Computed values

When Li2ReCl6 (space group Pnnm) is calculated with r2SCAN meta-GGA, the net magnetization is 0.00 Bohr magnetons per atom.